{"formula": "Tb5S7", "sg": "C2/m", "xc": "r2SCAN+rVV10", "volume of the conventional unit cell (24 atoms) [Å³]": 547.4}
{"formula": "CrPd6Cu5", "sg": "Cmmm", "xc": "r²SCAN", "volume of the conventional unit cell [Å³]": 322.6, "number of atoms in the cell": 24, "volume per atom [Å³]": 13.44}